{"compound": "orthorhombic Be1 S3 Zn2", "space_group": "Imm2", "method": "r²SCAN", "longest Be bond length in the first coordination shell [Å]": 2.171}